HZO (HfZrO4) [#7], Hf-site W (W_Hf), ordered mixed crystal by HSE06 (remark: some electrons of W_Hf(-3) may be the host's own) → metastable charge-state transition level (2−/3−) referenced to the VBM 4.99 eV, metastable charge-state transition level (2−/3−) under the CBM 0.59 eV